- CH6MnN10 [P2_1/c, no. 14]: r2SCAN+rVV10 shifted to the HSE06 gap refractive index along the b axis at 589 nm 1.70, refractive index n for 589 nm light polarised at 46° to the c axis 1.96, refractive index at 589 nm for light polarized at 34° to a 2.15
- Ag2GaBO4 [I-4, no. 82]: r²SCAN volume 11.2 A^3/atom
- HgSiSe [P3m1, no. 156], at a pressure of 2 GPa: r²SCAN DOS within ~0.2 eV of E_F 0.272 states/eV per atom, Fermi velocity averaged over the Fermi surface 7.778 10⁵ m/s
- Y2Te4SO14 [P-1]: r²SCAN 11 component of the elastic stiffness tensor in Voigt notation 160 GPa, 12 component of the elastic stiffness tensor in Voigt notation 27.3 GPa, 13 component of the elastic stiffness tensor in Voigt notation 21.4 GPa, 22 component of the elastic stiffness tensor in Voigt notation 72.2 GPa, 23 component of the elastic stiffness tensor in Voigt notation 42.9 GPa, 33 component of the elastic stiffness tensor in Voigt notation 92.0 GPa
- YCrO4 [I4_1/amd, no. 141]: BLYP calculated E_g 0.00 eV
- Ba6MgPbO2 [Fm-3m, no. 225], +1% biaxial strain parallel to (001): LDA calculated E_g 0.00 eV
- Zr2Fe2Ir2GaAl [P-4m2]: r2SCAN+SOC orbital moment of Ir for c-axis magnetisation 0.020 μ_B
- PtAuAg10 [Cm], +1.6% uniaxial strain along [010], other dimensions held: LDA DOS within ~0.4 eV of E_F 0.296 states/eV per atom
- CsRbNa2SeS [Pmm2]: r²SCAN volume 30.7 A^3/atom
- Cd2ZnTe3 [Cc, no. 9], cadmium interstitial, under the most favorable growth conditions for the defect: r2SCAN+rVV10 with HSE06 band edges (remark: further charges may be stable) defect formation energy at the valence band maximum (q = +2) -0.31 eV, defect formation energy at the valence band maximum (q = +1) 1.02 eV, defect formation energy at the valence band maximum (q = 0) 2.42 eV
- ordered Ga0.5Al0.5P [R3m, no. 160]: r²SCAN pressure coefficient of the highest-frequency mode 6.3 cm-1/GPa, mode gamma of the highest-energy phonon 1.27, min. Grüneisen γ (modes ≥ 50 cm-1) -1.1, B 89 GPa
- Hf4AuAl3 [Pmm2]: r²SCAN reflectivity (450 nm) 45 %, reflectivity (550 nm) 45 %, reflectivity (633 nm) 49 %, reflectivity (650 nm) 49 %
- Y3ZrPd12 [P4/mmm, no. 123]: r²SCAN net spin moment 0.00 μ_B/atom
- CuRhO2 [P6_3/mmc, no. 194], at T = 300 K: r²SCAN κ_L,a 85 W/(m·K), κ_lat (b axis) 85 W/(m·K), lattice thermal conductivity along [001] 91 W/(m·K)
- Ti2InS [R3m, no. 160]: r²SCAN DOS(E_F) 0.81 per eV per atom
- La8Mg3Co2 [C2/m, no. 12]: r²SCAN ΔH_f 0.00 eV atom⁻¹
- V8Mn2Co [C2/m, no. 12]: r²SCAN n(V 3d) per atom summed over filled states 4.0, occupied V 3d band center relative to the Fermi level -1.80 eV, n(Mn 3d) per atom summed over filled states 6.0, occupied Mn 3d band center relative to the Fermi level -1.97 eV, n(Co 3d) per atom summed over filled states 7.8, occupied Co 3d band center relative to the Fermi level -2.67 eV
- KAuCl2 [R-3m, no. 166]: GGA-PBEsol lowest ω_opt(Γ) (< 0 if imaginary) 79.33 cm^-1, orientationally averaged electronic relative permittivity ε_r,∞ 2.427, orientationally averaged refractive index in the long-wavelength limit 1.558, birefringence Δn (n_e − n_o) 0.244
- Ba4Hf3TiO12 [Amm2]: r²SCAN 44 component of the elastic stiffness tensor in Voigt notation 103 GPa, 55 component of the elastic stiffness tensor in Voigt notation 101 GPa, 66 component of the elastic stiffness tensor in Voigt notation 102 GPa
- ZnS [P3m1, no. 156], shear strain of +5.4% between the [0001] and [1-100] directions: GW (G0W0@r2SCAN) calculated minimum direct band gap 3.536 eV [expt.: unstrained ZnS (zinc blende, F-43m): band gap = 3.7 eV]
- ordered Hg0.5Cd0.5Te [I-42d, no. 122]: r2SCAN+rVV10 principal EFG component V_zz at the Cd site -0.127 ×10²¹ V/m², Cd quadrupolar asymmetry parameter η_Q 0.00, principal EFG component V_zz at the Te site -7.65 ×10²¹ V/m², Te quadrupolar asymmetry parameter η_Q 0.99
- ordered BaTe0.2S0.8 [C2/m, no. 12]: r2SCAN+rVV10 phonon cutoff frequency 242 cm^-1, highest LO phonon frequency at Γ 242 cm^-1, mean vibrational frequency 121 cm^-1, Debye characteristic temperature from the first moment of the phonon spectrum 232 K, maximum phonon gap width Δω_max 11 cm^-1, zero-point energy 22.5 meV per atom
- Ag3ClF3 [P-1, no. 2]: r²SCAN energy offset ΔE to the next same-spin valence band 0.13 eV
- CePt3B [P4mm, no. 99]: r²SCAN Ce 5d contribution to N(E_F) in states per eV per Ce atom 0.21, Ce 4f contribution to N(E_F) in states per eV per Ce atom 1.59, Pt 5d contribution to N(E_F) in states per eV per Pt atom 0.081, B 2p contribution to N(E_F) in states per eV per B atom 0.11